Computed values

- Ba$_{5}$PtSe$_{4}$ in I4/mmm: r2SCAN+rVV10 vibrational entropy at 50 K 89 J/(mol K), vibrational entropy at 100 K 215 J/(mol K), vibrational entropy at 200 K 374 J/(mol K), vibrational entropy at 298 K 471 J/(mol K), vibrational entropy at 600 K 644 J/(mol K), vibrational entropy at 1000 K 771 J/(mol K)
- TiNbAuGa in Pmmm: r²SCAN distance to the convex hull 84 meV/atom, cohesive energy 4.74 eV/atom, electronic density of states at the Fermi level N(E$_{F}$) 0.53 per eV per atom, bare Sommerfeld coefficient 5.04 mJ/(mol K²), crystal density 10.26 g/cm³, formation energy with SOC -0.419 eV/atom
- Hf$_{2}$PdPt in Pmn2$_{1}$: r²SCAN distance to the convex hull 7 meV/atom, cohesive energy 6.58 eV/atom, electronic density of states at the Fermi level N(E$_{F}$) 0.60 per eV per atom, bare Sommerfeld coefficient 5.64 mJ/(mol K²), crystal density 14.74 g/cm³, formation energy with SOC -0.955 eV/atom
- HfNi$_{2}$B$_{2}$ in I4/mmm: PBEsol+DMFT Sommerfeld coefficient γ 6.250 mJ/(mol K²)
- Ru$_{2}$Pt in C2/c: PBEsol+DMFT Sommerfeld coefficient γ 9.321 mJ/(mol K²)
- Ca$_{8}$Bi$_{3}$Sb$_{3}$ in C2: r2SCAN+rVV10 constant-volume heat capacity (Cv, 50 K) 157 J/(mol K), constant-volume heat capacity (Cv, 100 K) 269 J/(mol K), constant-volume heat capacity (Cv, 200 K) 325 J/(mol K), constant-volume heat capacity (Cv, 298 K) 339 J/(mol K), constant-volume heat capacity (Cv, 600 K) 346 J/(mol K), constant-volume heat capacity (Cv, 1000 K) 349 J/(mol K)
- La$_{4}$Pd$_{3}$Si in Pmm2: r²SCAN distance to the convex hull 24 meV/atom, cohesive energy 4.90 eV/atom, electronic density of states at the Fermi level N(E$_{F}$) 0.72 per eV per atom, bare Sommerfeld coefficient 13.52 mJ/(mol K²), crystal density 7.21 g/cm³
- CoNi2 in C2/m: r²SCAN distance to the convex hull 15 meV/atom, cohesive energy 4.68 eV/atom, electronic density of states at the Fermi level N(E$_{F}$) 0.82 per eV per atom, bare Sommerfeld coefficient 5.82 mJ/(mol K²), crystal density 9.24 g/cm³
- ordered Cd$_{0.25}$Zn$_{0.75}$S in P$\bar{4}$3m: r²SCAN V(300 K) 21.10 Å³/atom, ρ(300 K) 4.30 g/cm³, static bulk modulus 73 GPa, bulk modulus K at T = 0 K 72 GPa, bulk modulus K at T = 300 K 71 GPa, Cp at 300 K 45.6 J/(mol K)
- non-crystalline Al$_{0.62}$Ti$_{0.38}$O$_{1.69}$: r2SCAN+rVV10 (remark: a learned potential made the glass) phonon entropy at 300 K 1.72 k_B per atom, zero-point vibrational energy 84.7 meV/atom
- TbZn3 in Pnma: r²SCAN distance to the convex hull 0.0 meV/atom, electronic density of states at the Fermi level N(E$_{F}$) 0.43 per eV per atom, bare Sommerfeld coefficient 4.08 mJ/(mol K²), crystal density 8.17 g/cm³
- La$_{8}$GaGe$_{5}$ in I$\bar{4}$: r²SCAN distance to the convex hull 28 meV/atom, cohesive energy 4.72 eV/atom, electronic density of states at the Fermi level N(E$_{F}$) 0.55 per eV per atom, bare Sommerfeld coefficient 18.1 mJ/(mol K²), crystal density 6.18 g/cm³
- Mg2Rh3In in P4/mmm: r²SCAN distance to the convex hull 29 meV/atom, cohesive energy 4.22 eV/atom, electronic density of states at the Fermi level N(E$_{F}$) 0.39 per eV per atom, bare Sommerfeld coefficient 5.46 mJ/(mol K²), crystal density 8.52 g/cm³
- SnHfSi$_{2}$O$_{8}$ in Cmmm: r²SCAN min. optical phonon freq. at Γ (imag. as negative) 96.89 cm-1, mean coefficient of linear thermal expansion at T = 300 K 4.190 ppm/K, Grüneisen constant γ at 300 K 1.172, molar heat capacity at constant pressure and 300 K 204.2 J/(mol K), entropy at 298.15 K 168.0 J/(mol K)
- VSn$_{4}$ in Im$\bar{3}$m: r²SCAN distance to the convex hull 81 meV/atom, cohesive energy 3.51 eV/atom, electronic density of states at the Fermi level N(E$_{F}$) 0.38 per eV per atom, bare Sommerfeld coefficient 4.45 mJ/(mol K²), crystal density 6.83 g/cm³, formation energy with SOC 0.031 eV/atom
- BeCo$_{2}$O$_{4}$ in Fd$\bar{3}$m: r2SCAN+U+rVV10, harmonic, at constant volume phonon heat capacity at 298 K in the harmonic approximation (r2SCAN+U) 106.4 J/(mol K)
- Ti$_{3}$Se$_{2}$S$_{4}$ in P3m1: r2SCAN+rVV10 distance to the convex hull 2 meV/atom, cohesive energy 5.05 eV/atom, electronic density of states at the Fermi level N(E$_{F}$) 0.12 per eV per atom, bare Sommerfeld coefficient 2.43 mJ/(mol K²), crystal density 3.92 g/cm³
- CaIn2As2 in R-3m: r2SCAN+rVV10 constant-volume heat capacity (Cv, 50 K) 46.0 J/(mol K), constant-volume heat capacity (Cv, 100 K) 89.0 J/(mol K), constant-volume heat capacity (Cv, 200 K) 113.5 J/(mol K), constant-volume heat capacity (Cv, 298 K) 119.5 J/(mol K), constant-volume heat capacity (Cv, 600 K) 123.5 J/(mol K), constant-volume heat capacity (Cv, 1000 K) 124.0 J/(mol K)
- Cu$_{2}$CrSe$_{4}$ in Aem2: PBEsol+DMFT Sommerfeld coefficient γ 40.614 mJ/(mol K²)
- β-Y$_{5}$Mg$_{24}$: r²SCAN distance to the convex hull 10 meV/atom, cohesive energy 2.19 eV/atom, electronic density of states at the Fermi level N(E$_{F}$) 0.62 per eV per atom, bare Sommerfeld coefficient 42.3 mJ/(mol K²), crystal density 2.39 g/cm³
- NaBa3Ru2O9 in P63/mmc: r²SCAN distance to the convex hull 0.0 meV/atom, cohesive energy 5.14 eV/atom, electronic density of states at the Fermi level N(E$_{F}$) 0.31 per eV per atom, bare Sommerfeld coefficient 10.8 mJ/(mol K²), crystal density 6.01 g/cm³
- Ba$_{3}$Zn$_{2}$In$_{9}$ in Immm: r²SCAN distance to the convex hull 80 meV/atom, cohesive energy 2.61 eV/atom, electronic density of states at the Fermi level N(E$_{F}$) 0.42 per eV per atom, bare Sommerfeld coefficient 13.9 mJ/(mol K²), crystal density 6.58 g/cm³
- SrAg$_{3}$Si in P4/nmm: r²SCAN distance to the convex hull 53 meV/atom, cohesive energy 3.25 eV/atom, electronic density of states at the Fermi level N(E$_{F}$) 0.48 per eV per atom, bare Sommerfeld coefficient 5.65 mJ/(mol K²), crystal density 6.72 g/cm³
- BiNi7S16 in R-3: r2SCAN, harmonic ω$_{upper}$/ω$_{lower}$ of the lowest phonon gap (r2SCAN, 1 if none) 1.46, r2SCAN-calculated energy of zero-point motion 41.7 meV/atom, S$_{vib}$(298 K, r2SCAN) 658 J/(mol K)